Computed values

| crystal | symmetry | case | theory | remark | result | experiment |
|---|---|---|---|---|---|---|
| SrPt | P6_3/mmc | - | DFT-r2SCAN | - | crystallographic density D_x 8.53 g/cc; energy above the convex hull of competing phases -25 meV per atom; energy of cohesion 4.63 eV/atom; total DOS at the Fermi energy 0.33 per eV per atom | - |
| Ag5Au3S4 | R-3m | - | DFT-r2SCAN | - | magnetic moment per atom 0.00 μ_B/atom | - |
| ZnO | F-43m | -1% uniaxial strain along [001] | GW (G0W0 from PBE) | - | computed band gap E_g 1.79 eV | unstrained ZnO (zinc blende, F-43m): band gap 3.27 eV |
| Ba2AuBi | Fm-3m | - | r2SCAN+rVV10 | - | magnetic moment per atom 0.00 μ_B/atom | - |
| defect chalcopyrite zinc indium selenide | - | - | evGW0 | - | computed band gap E_g 2.34 eV | band gap 1.82 eV (defect chalcopyrite, 298 K) |
| strontium metavanadate (SrV2O6) | Cmce | spin polarization neglected | r2SCAN+rVV10 | - | enthalpy of formation -2.81 eV/atom | - |
| Zr3Ir | I-42m | - | DFT-r2SCAN | - | crystallographic density D_x 9.30 g/cc; energy of cohesion 6.62 eV/atom; total DOS at the Fermi energy 1.00 per eV per atom | - |
| KBa2BiO | Cmcm | - | DFT-r2SCAN | - | position of the strongest Raman peak above 50 cm⁻¹ 170 1/cm; dS/dΩ of the strongest Raman line with ω > 50 cm⁻¹ 482.4 10⁻⁹ per cm and steradian; total Raman scattering efficiency above 50 cm⁻¹ (excluding LO modes) 1123.4 10⁻⁹ per cm and steradian; area of the most intense Raman band as a percentage of the total spectral area 43 %; highest Γ-point phonon frequency without LO–TO splitting 376 1/cm | - |
| Hf4AuAgAl6 | C2/m | (001) plane strained biaxially by +2% | LAK | - | computed band gap E_g 0.00 eV | - |
| Hg24(B3O6)3(BO3)5 | R3 | - | DFT-r2SCAN | - | magnetic moment per atom 0.00 μ_B/atom | - |
| KMgAlF6 | F-43m | - | DFT-PBE | - | mean atomic volume 13.0 Å^3/atom | - |
| Li2HgSnTe4 | I-4 | - | DFT-HSE06 | - | enthalpy of formation -0.60 eV/atom | - |
| MgSc | R-3m | - | rev-vdW-DF2 | - | mean atomic volume 23.3 Å^3/atom | - |
| ScBiPo3 | C2/m | - | r2SCAN+rVV10 | - | min. optical phonon freq. 31 1/cm; highest Γ-point phonon frequency including LO–TO splitting 208 1/cm | - |
| B2NAs | P-4m2 | +3% axial strain in the [110] direction | DFT-PBEsol | without LO-TO splitting | top zone-centre optical mode 819 1/cm | - |
| CuAl2-type AgIn2 | - | (001) plane strained biaxially by +0.5% | DFT-PBEsol | - | out-of-plane strain ε_⊥ for the (001) orientation -0.373 % | - |
| Ta2AlC MAX phase | - | - | r2SCAN+rVV10 | - | spin polarization of the current (negative for minority spin) 0.0 %; square root of the Fermi-surface average of v_F² 6.71 10⁵ m/s; smallest principal value of the plasma frequency tensor 2.45 eV; bulk resistivity times mean free path, ρ_0λ 13.9 10⁻¹⁶ Ω m²; minimum ρλ over the transport axes 10.2 10⁻¹⁶ Ω m²; worst-axis ρλ product 49.5 10⁻¹⁶ Ω m² | - |
| NbTe2Se | P2_1/m | - | r2SCAN+rVV10 | - | mean atomic volume 26.5 Å^3/atom | - |
| Th2OSe3 | P-3m1 | - | DFT-HSE06 | - | computed band gap E_g 2.77 eV | - |
| Ba4Pd3P5 | R3 | - | r2SCAN, from the Fermi surface | - | average plasma frequency 1.51 eV | - |
| FeMoO3(AsO4) | R3 | - | DFT-r2SCAN | - | magnetic moment per atom 0.00 μ_B/atom | - |
| B2 NiZn | - | - | r2SCAN, for the best-conducting or the mean polarisation | - | first plasmon energy E_p (best-conducting or mean polarisation) 14.08 eV | - |
| KLi2EuTe4 | I4mm | - | r2SCAN+rVV10 | - | enthalpy of formation -1.21 eV/atom | - |
| Cu6TaVSe8 | P-4m2 | - | DFT-r2SCAN | - | magnetic moment per atom 0.00 μ_B/atom | - |
| Cs2NaYCl6 | Fm-3m | - | DFT (LDA) | doubtful | directionally averaged hole effective mass (harmonic mean) 1.505 m_0 | - |
| antifluorite lithium telluride | Fm-3m | - | vdW-DF | - | conduction-band effective mass 0.27 m_0 | - |
| rocksalt lithium chloride | Fm-3m | - | DFT-PBE | doubtful | directionally averaged hole effective mass (harmonic mean) 1.186 m_0 | - |
| ZnInGaSe4 | I-4 | - | HSEsol | - | mean atomic volume 25.2 Å^3/atom | - |
| K2Si4S9 | P1 | compare: mixture | PBE against the same mixture | - | PBE decomposition energy E_d (compound minus competing-phase mixture) 80 meV per atom | - |
| Ti4BeSi3 | I4/mcm | - | DFT-r2SCAN | - | mean atomic volume 14.2 Å^3/atom | - |
| SrCaZnN2 | Cmcm | - | DFT (LDA) | doubtful | conduction-band effective mass 1.36 m_0 | - |
| TlNiF6 | P-1 | - | r2SCAN+U | - | mean atomic volume 12.8 Å^3/atom | - |